r2SCAN run on Ga5MgO8 [F-43m] finished: cell volume V = 596.1 Å³, number of formula units Z = 4, volume per atom = 10.64 Å³
HSE06 run on Ag2PbGeS4 [Ama2] finished: cell volume V (32 atoms) = 748.8 Å³
r2SCAN run on NiS [P42/m] finished: cell volume V = 231.0 Å³, number of formula units Z = 8, volume per atom = 14.44 Å³
r2SCAN run on Y3Mg3Ir2Cu [P-62m] finished: cell volume V = 185.4 Å³, number of formula units Z = 1, volume per atom = 20.60 Å³
TPSSh run on SrNa2GeBr6 [R3] finished: cell volume V (hexagonal axes) = 966.1 Å³, number of formula units Z = 3
r2SCAN run on InMg2Ca3 [Cmmm] finished: cell volume V (Z = 2) = 360.0 Å³
r2SCAN run on SmNiO3 (samarium nickelate) [Pnma] finished: cell volume V = 216.6 Å³, number of formula units Z = 4
PBE run on PbTl2La5N [I4/mcm] finished: cell volume V (36 atoms) = 1135 Å³
r2SCAN run on In5P2Sb3 [R3m] finished: cell volume V (hexagonal axes) = 939.0 Å³, number of formula units Z = 3
HSE06 run on Cu3NiMg2 [R-3m] finished: cell volume V (hexagonal axes, 18 atoms) = 254.8 Å³, volume per atom = 14.15 Å³
r2SCAN run on PbAgBa [P-6m2] finished: cell volume V (Z = 3) = 292.6 Å³, volume per atom = 32.51 Å³
PBE run on Al3Ga2As2P3 [Cm] finished: cell volume V = 438.4 Å³, number of atoms in the cell = 20, volume per atom = 21.92 Å³
PET-OMat-S (machine-learned potential) run on Os (osmium) [P6_3/mmc] finished: cell volume V (2 atoms) = 28.72 Å³
r2SCAN run on ZrTi2GeO8 [Cm] finished: cell volume V = 286.8 Å³, number of atoms in the cell = 24
r2SCAN run on Ni6La12Te [Im-3] finished: cell volume V = 1087 Å³, number of atoms in the cell = 38, volume per atom = 28.60 Å³
PBEsol run on ZnSnF6 (zinc hexafluorostannate) [R-3] finished: cell volume V (hexagonal axes, Z = 3) = 329.1 Å³